Calculated properties

formula, space group, functional, volume of the conventional unit cell [Å³], number of atoms in the cell
AlGa3N4, P-43m, DFT-PBE, 92.61, 8
Pu2C3-type lutetium sesquicarbide, -, DFT (r2SCAN), 506.0, 40